According to r2SCAN with HSE06's shift, melt-quenched amorphous Se-Ge-As (21 at.% Ge and 9 at.% As, balance Se) (remark: a learned potential made the glass) has a n (λ = 1550 nm) of 2.456.